Mn4NbW (P-3m1) by vdW-DF3-opt1 -> unit cell volume (12 atoms) 148.8 Å³, volume per atom 12.40 Å³
Zr2InTe4 (P2/m) by DFT (r2SCAN) -> unit cell volume 238.7 Å³, number of atoms in the cell 7, volume per atom 34.10 Å³